DFT results

cubic Cs2CuYCl6 (Fm-3m) was studied in DFT-PBEsol, where its cell volume (40 atoms) equals 1079 Å³.
Within DFT-r2SCAN, monoclinic HfZr3S6 (C2/m) is found to have a cell volume V of 406.0 Å³ and a number of formula units Z of 2.
Within DFT-PBEsol, tetragonal Cd2SnGeAs4 (I-4) is found to have a volume of the conventional unit cell of 424.6 Å³ and a number of atoms in the cell of 16.
InSb was studied in DFT (LDA), where its volume of the conventional unit cell equals 265.4 Å³, its number of atoms in the cell equals 8 and its volume per atom equals 33.18 Å³.
Within r²SCAN+rVV10, rhombohedral CeNi3 (R-3m) is found to have a volume of the unit cell (hexagonal axes, 36 atoms) of 502.9 Å³.
orthorhombic Pd3Pt3NiSn (Amm2) was studied in SevenNet-0 (machine-learned potential), where its unit-cell volume equals 249.6 Å³ and its number of atoms in the cell equals 16.
tetragonal InGaP2 (P-4m2) was studied in GFN1-xTB (tight binding), where its unit cell volume equals 289.5 Å³ and its number of formula units Z equals 3.
Within DFT-r2SCAN, rhombohedral InAlPAs (R3m) is found to have a unit cell volume (hexagonal axes) of 291.1 Å³ and a number of formula units Z of 3.
calcite-type AlBO3 was studied in DFT-PBEsol, where its unit cell volume (hexagonal axes, Z = 6) equals 238.3 Å³ and its volume per atom equals 7.943 Å³.
Within r²SCAN+rVV10, GdSb11As12Te36 (Cm) is found to have a cell volume V of 3792 Å³, a number of formula units Z of 2 and a volume per atom of 31.60 Å³.
cubic Cs2MgHgBr6 (Fm-3m) was studied in r²SCAN+rVV10, where its unit-cell volume equals 1296 Å³ and its number of formula units Z equals 4.
tetragonal CsK4F5 (I4/mmm) was studied in DFT-r2SCAN, where its volume of the conventional unit cell (20 atoms) equals 418.0 Å³ and its volume per atom equals 20.90 Å³.
rhombohedral KLiCd3S4 (R3m) was studied in HSEsol, where its unit cell volume (hexagonal axes, Z = 3) equals 634.0 Å³.
Within DFT-r2SCAN, monoclinic Bi2Te3 (P21/m) is found to have a unit cell volume (10 atoms) of 377.6 Å³.
tetragonal Ti5In11 (P4mm) was studied in DFT-PBEsol, where its conventional cell volume equals 319.4 Å³ and its number of formula units Z equals 1.
cubic Li2AuSn (F-43m) was studied in PBEsol+D3(BJ), where its unit cell volume (16 atoms) equals 253.9 Å³.